| Crystal | Functional | Remark | Result |
|---|---|---|---|
| gold(110)/1L-phosphorene junction | r2SCAN+rVV10 | - | unrelaxed work of adhesion 1.160 J/m^2; equilibrium interlayer distance deq 2.397 Å; contact work function 5.055 eV; change in E_vac after adding the 2D layer -0.477 eV |
| monolayer InSe on Hf(0001) | r2SCAN+rVV10 | the sheet didn't stay whole | unrelaxed work of adhesion 4.758 J/m^2; equilibrium interlayer distance deq 1.989 Å; contact work function 4.564 eV; change in E_vac after adding the 2D layer 0.394 eV |
| hafnium ditelluride/1L-GeSe junction | r2SCAN+rVV10 | - | unrelaxed work of adhesion 0.305 J/m^2; equilibrium interlayer distance deq 3.436 Å; contact work function 4.866 eV; change in E_vac after adding the 2D layer 0.008 eV |
| palladium(110)/1L-MoSe2 junction | r2SCAN+rVV10 | - | unrelaxed work of adhesion 1.414 J/m^2; equilibrium interlayer distance deq 2.235 Å; contact work function 4.820 eV; change in E_vac after adding the 2D layer -0.086 eV |
| Ti3C2Cl2/1L-PdS2 junction | r2SCAN+rVV10 | - | unrelaxed work of adhesion 0.260 J/m^2; equilibrium interlayer distance deq 3.14 Å; contact work function 4.54 eV; change in E_vac after adding the 2D layer 0.0953 eV |
| molybdenum disilicide (110)/1L-MoSi2N4 junction | r2SCAN+rVV10 | - | unrelaxed work of adhesion 0.398 J/m^2; equilibrium interlayer distance deq 3.47 Å; contact work function 4.16 eV; change in E_vac after adding the 2D layer -0.458 eV |
| tantalum disulfide/1L-MoS2 junction | r2SCAN+rVV10 | - | unrelaxed work of adhesion 0.301 J/m^2; equilibrium interlayer distance deq 3.31 Å; contact work function 6.14 eV; change in E_vac after adding the 2D layer -0.191 eV |
| monolayer MoS2 on Zr(10-10) | r2SCAN+rVV10 | the sheet didn't stay whole | unrelaxed work of adhesion 3.23 J/m^2; equilibrium interlayer distance deq 1.92 Å; contact work function 3.96 eV; change in E_vac after adding the 2D layer 1.01 eV |
| monolayer ZrS3 on Pd(110) | r2SCAN+rVV10 | the sheet didn't stay whole | unrelaxed work of adhesion 2.264 J/m^2; equilibrium interlayer distance deq 1.862 Å; contact work function 4.898 eV |
| titanium ditelluride/1L-GaSe junction | r2SCAN+rVV10 | - | unrelaxed work of adhesion 0.270 J/m^2; equilibrium interlayer distance deq 3.42 Å; contact work function 5.03 eV; change in E_vac after adding the 2D layer -0.150 eV |
| hafnium nitride (100)/1L-SnSe junction | r2SCAN+rVV10 | the sheet didn't stay whole | unrelaxed work of adhesion 1.62 J/m^2; equilibrium interlayer distance deq 2.81 Å; contact work function 2.28 eV; change in E_vac after adding the 2D layer 1.08 eV |
| purple plague (111)/1L-MoTe2 junction | r2SCAN+rVV10 | - | unrelaxed work of adhesion 0.628 J/m^2; equilibrium interlayer distance deq 2.77 Å; contact work function 4.458 eV |
| indium(101)/1L-PdS2 junction | r2SCAN+rVV10 | - | unrelaxed work of adhesion 0.501 J/m^2; equilibrium interlayer distance deq 2.792 Å; contact work function 3.945 eV; change in E_vac after adding the 2D layer 0.475 eV |
| monolayer ZrNCl on NiSi2(111) | r2SCAN+rVV10 | - | unrelaxed work of adhesion 0.264 J/m^2; equilibrium interlayer distance deq 3.31 Å; contact work function 4.566 eV; change in E_vac after adding the 2D layer 0.221 eV |